First-principles data

compound	symmetry	theory	result
Ca2MgIn6	P-3m1, no. 164	r²SCAN	number of 5s electrons per indium atom in filled states 1.3; centre of gravity of the occupied In 5s states with respect to the Fermi energy -5.28 eV; number of 5p electrons per indium atom in filled states 2.4; centre of gravity of the occupied In 5p states with respect to the Fermi energy -2.71 eV
VMoRh6	P4/mmm, no. 123	r²SCAN	number of 3d electrons per vanadium atom in filled states 3.7; centre of gravity of the occupied V 3d states with respect to the Fermi energy -2.55 eV; number of 4d electrons per molybdenum atom in filled states 5.0; centre of gravity of the occupied Mo 4d states with respect to the Fermi energy -3.55 eV; number of 4d electrons per rhodium atom in filled states 8.2; centre of gravity of the occupied Rh 4d states with respect to the Fermi energy -3.35 eV
orthorhombic strontium digermanide	-	r²SCAN	number of 4s electrons per germanium atom in filled states 1.6; centre of gravity of the occupied Ge 4s states with respect to the top of the valence band -7.57 eV; number of 4p electrons per germanium atom in filled states 3.0; centre of gravity of the occupied Ge 4p states with respect to the top of the valence band -2.36 eV
K3LuSb2O6	P-3m1, no. 164	r²SCAN	number of 5s electrons per antimony atom in filled states 1.3; centre of gravity of the occupied Sb 5s states with respect to the top of the valence band -6.54 eV; number of 5p electrons per antimony atom in filled states 1.8; centre of gravity of the occupied Sb 5p states with respect to the top of the valence band -3.23 eV; number of 2p electrons per oxygen atom in filled states 5.1; centre of gravity of the occupied O 2p states with respect to the top of the valence band -2.22 eV
Y3Rh2Sn7	Cmmm, no. 65	r²SCAN	number of 4d electrons per yttrium atom in filled states 2.1; centre of gravity of the occupied Y 4d states with respect to the Fermi energy -2.37 eV; number of 4d electrons per rhodium atom in filled states 8.5; centre of gravity of the occupied Rh 4d states with respect to the Fermi energy -2.87 eV; number of 5s electrons per tin atom in filled states 1.4; centre of gravity of the occupied Sn 5s states with respect to the Fermi energy -7.71 eV
ZnInAlO4	Cmcm	r²SCAN	number of 3d electrons per zinc atom in filled states 9.9; centre of gravity of the occupied Zn 3d states with respect to the top of the valence band -4.71 eV; number of 5s electrons per indium atom in filled states 0.5; centre of gravity of the occupied In 5s states with respect to the top of the valence band -5.42 eV; number of 5p electrons per indium atom in filled states 0.7; centre of gravity of the occupied In 5p states with respect to the top of the valence band -3.86 eV
C5H7Cl2NO2	P21/c, no. 14	r²SCAN+rVV10	number of 2p electrons per carbon atom in filled states 2.6; centre of gravity of the occupied C 2p states with respect to the top of the valence band -5.20 eV; number of 1s electrons per hydrogen atom in filled states 0.5; centre of gravity of the occupied H 1s states with respect to the top of the valence band -6.47 eV; number of 2p electrons per oxygen atom in filled states 4.8; centre of gravity of the occupied O 2p states with respect to the top of the valence band -4.45 eV
Zn6Ga12Al	R-3, no. 148	r²SCAN	number of 3p electrons per aluminum atom in filled states 2.2; centre of gravity of the occupied Al 3p states with respect to the Fermi energy -4.18 eV